When TiCuAg<sub>3</sub>Al (space group Amm2, no. 38) is calculated with SOGGA, the unit cell volume is 181.6 Å³ and the number of formula units Z is 2.
We ran optB86b-vdW on Y<sub>3</sub>SbTe<sub>2</sub> (space group P-3m1, no. 164) and found that its unit cell volume (6 atoms) is 173.6 Å³.
When Y3ScCu4 (space group Im-3m) is calculated with DFT-PBEsol, the unit cell volume is 307.9 Å³, the number of formula units Z is 2 and the volume per atom is 19.24 Å³.
When MgHgTe<sub>2</sub> (space group P-4m2, no. 115) is calculated with HISS, the unit cell volume is 136.2 Å³ and the number of atoms in the cell is 4.
We ran DFT (r2SCAN) on In<sub>3</sub>Al<sub>3</sub>Sb<sub>2</sub>As<sub>4</sub> (space group P3m1, no. 156) and found that its unit cell volume is 333.8 Å³ and its number of formula units Z is 1.
When Hf<sub>5</sub>MoRu<sub>4</sub> (space group P4/mmm, no. 123) is calculated with PET-OMat-S (machine-learned potential), the unit cell volume is 172.8 Å³ and the number of atoms in the cell is 10.
When BaSrCoVO<sub>6</sub> (space group F-43m, no. 216) is calculated with TM, the unit cell volume is 456.4 Å³ and the number of formula units Z is 4.
We ran DFT (r2SCAN) on Mn3Ga4Si3N10 (space group P1) and found that its unit cell volume is 217.8 Å³ and its number of atoms in the cell is 20.
When HgSeSO<sub>7</sub> (space group P2<sub>1</sub>, no. 4) is calculated with DFT (r2SCAN), the unit cell volume is 324.4 Å³, the number of atoms in the cell is 20 and the volume per atom is 16.22 Å³.
When BaZn2P2 (space group P-3m1) is calculated with DFT (r2SCAN), the unit cell volume (5 atoms) is 110.5 Å³.
When SnPSe (space group Pnna) is calculated with r2SCAN+rVV10, the unit cell volume is 665.1 Å³ and the number of atoms in the cell is 24.
When Th2S3-type Ti2O3 (space group Pnma) is calculated with DFT-PBE, the unit cell volume (Z = 4) is 183.6 Å³.